First-principles data

According to r2SCAN, CaCuGe₂ [No. 63] has a total magnetic moment of 0.00 μB per formula unit.

According to r2SCAN+U, Ni₂Rh₂O₅ [No. 15] has a total magnetic moment of 0.00 μB per formula unit.

At the r2SCAN+U+rVV10 level, ilmenite-type sodium manganese trichloride (remark: the magnetic order is undecided) shows a total magnetic moment of 0.00 μB per formula unit.

According to r2SCAN, CaLaAlHfO₆ [No. 7] has a total magnetic moment of 0.00 μB per formula unit.